We ran DFT (r2SCAN) on LiSrBr3 in #161 and found that its hydrostatic charge constant (d_h) is 30.9 pC/N, its algebraically smallest principal piezoelectric strain constant under a polar-axis field is 0.7 pC/N, its maximum shear-mode piezoelectric charge coefficient is 22.0 pC/N and its maximum thickness-shear electromechanical coupling coefficient k² is 4.2 %.
We ran DFT (r2SCAN) on BiCd2O2(AsO4) in #36 and found that its hydrostatic charge constant (d_h) is 11.3 pC/N, its algebraically smallest principal piezoelectric strain constant under a polar-axis field is -5.0 pC/N, its maximum shear-mode piezoelectric charge coefficient is 14.6 pC/N and its maximum thickness-shear electromechanical coupling coefficient k² is 4.6 %.
We ran DFT (r2SCAN) on BIBO (BIBO) and found that its hydrostatic charge constant (d_h) is 25.7 pC/N, its algebraically smallest principal piezoelectric strain constant under a polar-axis field is -17.4 pC/N, its maximum shear-mode piezoelectric charge coefficient is 48.3 pC/N and its maximum thickness-shear electromechanical coupling coefficient k² is 32.7 %.
We ran r²SCAN+rVV10 on LiCaLaN2 in P3m1 and found that its hydrostatic charge constant (d_h) is 5.1 pC/N, its algebraically smallest principal piezoelectric strain constant under a polar-axis field is -10.0 pC/N, its maximum shear-mode piezoelectric charge coefficient is 150.3 pC/N and its maximum thickness-shear electromechanical coupling coefficient k² is 53.8 %.
We ran DFT (r2SCAN) on cubic potassium tetrahydridoborate in #216 and found that its hydrostatic charge constant (d_h) is 0.0 pC/N, its maximum shear-mode piezoelectric charge coefficient is 4.8 pC/N and its maximum thickness-shear electromechanical coupling coefficient k² is 0.5 %.
We ran DFT (r2SCAN) on Na3Sb(AsF6)2F6 in #149 and found that its hydrostatic charge constant (d_h) is 0.0 pC/N, its maximum shear-mode piezoelectric charge coefficient is 21.2 pC/N and its maximum thickness-shear electromechanical coupling coefficient k² is 6.0 %.
When CsLi2Cl3 in #44 is calculated with DFT (r2SCAN), the hydrostatic charge constant (d_h) is 15.3 pC/N, the algebraically smallest principal piezoelectric strain constant under a polar-axis field is -24.0 pC/N, the maximum shear-mode piezoelectric charge coefficient is 52.4 pC/N and the maximum thickness-shear electromechanical coupling coefficient k² is 18.6 %.
We ran DFT (r2SCAN) on BaTaVO6 in #7 and found that its hydrostatic charge constant (d_h) is 15.9 pC/N, its maximum shear-mode piezoelectric charge coefficient is 53.0 pC/N and its maximum thickness-shear electromechanical coupling coefficient k² is 21.1 %.
We ran DFT (r2SCAN) on La3InO6 in #36 and found that its hydrostatic charge constant (d_h) is 0.5 pC/N, its algebraically smallest principal piezoelectric strain constant under a polar-axis field is -1.0 pC/N, its maximum shear-mode piezoelectric charge coefficient is 9.8 pC/N and its maximum thickness-shear electromechanical coupling coefficient k² is 2.3 %.
When K2PbF6 (potassium hexafluoroplumbate(IV)) in #159 is calculated with DFT (r2SCAN), the hydrostatic charge constant (d_h) is 31.2 pC/N, the maximum shear-mode piezoelectric charge coefficient is 9.1 pC/N and the maximum thickness-shear electromechanical coupling coefficient k² is 1.9 %.
When SrBr2 (strontium dibromide) in #31 is calculated with DFT (r2SCAN), the hydrostatic charge constant (d_h) is 6.5 pC/N, the algebraically smallest principal piezoelectric strain constant under a polar-axis field is -1.0 pC/N, the maximum shear-mode piezoelectric charge coefficient is 7.5 pC/N and the maximum thickness-shear electromechanical coupling coefficient k² is 0.7 %.
We ran r²SCAN+rVV10 on Rb2TiOCl4 in #99 and found that its hydrostatic charge constant (d_h) is 8.3 pC/N, its algebraically smallest principal piezoelectric strain constant under a polar-axis field is -7.7 pC/N, its maximum shear-mode piezoelectric charge coefficient is 24.0 pC/N and its maximum thickness-shear electromechanical coupling coefficient k² is 9.6 %.